Computed values

| compound | symmetry | case | method | result | measured |
|---|---|---|---|---|---|
| B2 CoAl | Pm-3m | - | DFT-r2SCAN | heat of formation -0.54 eV atom⁻¹ | formation enthalpy -26.4 kcal/mol (298 K) |
| SrEr2O4 | Pnma, orthorhombic | (001) face, O termination above O and Sr | DFT-r2SCAN | displacement of surface oxygen atoms away from the middle of the slab -0.20 Å | - |